{"formula": "CuAu-ordered InGaSb2", "sg": "P-4m2, tetragonal", "xc": "r2SCAN", "calculated E_gap [eV]": 0.00, "measured": "Ga0.5In0.5Sb (alloy, F-43m): band gap 0.34 eV"}